{"compound": "Cd1 Te3 Zn2", "space_group": "Cc", "method": "hybrid DFT (HSE06)", "calculated E_g^dir [eV]": 1.94}